DFT results

Compound	Case	Functional	Remark	Result
zinc-blende BN	diffusion of interstitial Cl, charge state +1	RPA+ on HSE06's orbitals	this method missed its lab check	Em (3D) 2.71 eV
wurtzite OZn	diffusion of interstitial S, charge state +2	r²SCAN	-	barrier to migration along the (0 0 1) plane 0.88 eV; upper bound on the 3D migration barrier 1.03 eV
zircon-type O4SiZr	diffusion of interstitial Ni, charge state 0	r²SCAN	this method missed its lab check	migration barrier along [0 0 1] 0.04 eV
tetragonal OSn	diffusion of interstitial Cu, charge state +1	r²SCAN	this method missed its lab check	hopping barrier within the (0 0 1) plane 0.66 eV
zinc-blende AlAs	vacancy-mediated Si diffusion on the Al sublattice, charge state -2	r²SCAN	this method missed its lab check	Em (3D) 2.36 eV
3C-CSi	diffusion of interstitial Al, charge state +3	RPA+ on r2SCAN's orbitals	this method missed its lab check	Em (3D) 3.09 eV
zinc-blende InP	diffusion of interstitial H, charge state +1	RPA+ on r2SCAN's orbitals	-	Em (3D) 0.99 eV
wurtzite BeO	vacancy-mediated S diffusion on the O sublattice, charge state +2	HSE	-	barrier to migration along the (0 0 1) plane 2.53 eV; energy at the top of the highest solute-atom jump 1.02 eV